Computed values

Ge₇Si₂₅ (No. 1) by r²SCAN shifted to the HSE06 gap → calculated offset of the absorption onset above the band gap 1.49 eV, optical absorption edge at 10 μm⁻¹ (direct transitions only) 3.01 eV, direct contribution to the absorption coefficient at 589 nm 0.20 per μm, η_max of an ideal 0.5 μm thick solar cell (direct transitions only) 6.5 %
Tl₂PbHgCl₄ (No. 12) by r²SCAN shifted to the HSE06 gap + SOC → calculated offset of the absorption onset above the band gap 0.76 eV, optical absorption edge at 10 μm⁻¹ (direct transitions only) 3.22 eV, direct contribution to the absorption coefficient at 589 nm 0.00 per μm, η_max of an ideal 0.5 μm thick solar cell (direct transitions only) 4.9 %
Cs₂Li₂ZrTe₄ (No. 21) by r²SCAN+rVV10 shifted to the HSE06 gap → calculated offset of the absorption onset above the band gap 0.39 eV, optical absorption edge at 10 μm⁻¹ (direct transitions only) 3.04 eV, direct contribution to the absorption coefficient at 589 nm 0.00 per μm, η_max of an ideal 0.5 μm thick solar cell (direct transitions only) 8.3 %
TlIrIO₆ (No. 149) by r²SCAN shifted to the HSE06 gap → calculated offset of the absorption onset above the band gap 0.04 eV, optical absorption edge at 10 μm⁻¹ (direct transitions only) 1.78 eV, direct contribution to the absorption coefficient at 589 nm 13 per μm, η_max of an ideal 0.5 μm thick solar cell (direct transitions only) 29.5 %